Simulation summary

| compound | symmetry | case | method | root-mean-square displacement of Sb along one axis at 298 K by PBEsol [Å] |
|---|---|---|---|---|
| NbOsSb | F-43m | element: Sb | PBEsol, harmonic | 0.061 |
| trigonal Li3ScSb2 | P-3m1 | element: Sb | PBEsol, harmonic | 0.094 |